DFT results

- ZnIr2Se4 (Fd-3m): r2SCAN+rVV10 mass per unit volume 8.90 g cm⁻³, formation energy ΔEcp relative to the most competing phases 38 meV/atom, cohesive energy Ec 4.42 eV per atom
- Al4(PO4)3(OH)3 (C2/c): r2SCAN mass per unit volume 3.09 g cm⁻³, formation energy ΔEcp relative to the most competing phases -2 meV/atom, cohesive energy Ec 5.56 eV per atom; vs measured: density = 3.115 g/cm³ (trolleite, monoclinic, X-ray density)
- GaAl2AsN4 (I-42m): PBEsol mass per unit volume 4.462 g cm⁻³, mean NN distance 1.946 angstrom, lattice constant a 4.563 angstrom, unit cell dimension c 9.103 angstrom, mean distance d_avg of the 4 nearest atoms from the As site 2.145 angstrom
- BaSrTh2N4 (P63/mmc): r2SCAN+rVV10 mass per unit volume 8.24 g cm⁻³, formation energy ΔEcp relative to the most competing phases 0 meV/atom, cohesive energy Ec 6.05 eV per atom
- Sc4Pt3Si2 (P-62m): r2SCAN mass per unit volume 8.71 g cm⁻³, formation energy ΔEcp relative to the most competing phases 80 meV/atom, cohesive energy Ec 5.85 eV per atom, N(EF) 0.53 per eV per atom
- CuInTe2 (I-42d): r2SCAN mass per unit volume 5.95 g cm⁻³, formation energy ΔEcp relative to the most competing phases -34 meV/atom, cohesive energy Ec 3.07 eV per atom; vs measured: density = 6.1 g/cm³ (chalcopyrite), cohesive energy = 2.78 eV per atom (heat of atomization)
- Zr2Ir2Zn (Immm): r2SCAN mass per unit volume 11.74 g cm⁻³, cohesive energy Ec 6.21 eV per atom, N(EF) 0.84 per eV per atom
- Ag3Sb (I41/amd): r2SCAN mass per unit volume 9.24 g cm⁻³, formation energy ΔEcp relative to the most competing phases 57 meV/atom, cohesive energy Ec 2.73 eV per atom, N(EF) 0.33 per eV per atom; vs measured: Ag3Sb (orthorhombic): density = 9.8 g/cm³
- MgMoO3 (C2/m): r2SCAN mass per unit volume 5.12 g cm⁻³, formation energy ΔEcp relative to the most competing phases 91 meV/atom, cohesive energy Ec 5.54 eV per atom
- Ca2Al2(B2O5)(BO3)2 (P-1): r2SCAN mass per unit volume 3.19 g cm⁻³, formation energy ΔEcp relative to the most competing phases 27 meV/atom, cohesive energy Ec 6.55 eV per atom
- Rb3BiCl6 (Fm-3m): r2SCAN+rVV10 mass per unit volume 3.03 g cm⁻³, formation energy ΔEcp relative to the most competing phases 102 meV/atom, cohesive energy Ec 3.12 eV per atom; vs measured: Rb3BiCl6 (phase not stated): density = 3.24 g/cm³ (298 K, pycnometry)
- LiMnP2 (P63/mmc): r2SCAN mass per unit volume 3.79 g cm⁻³, formation energy ΔEcp relative to the most competing phases 234 meV/atom, cohesive energy Ec 3.28 eV per atom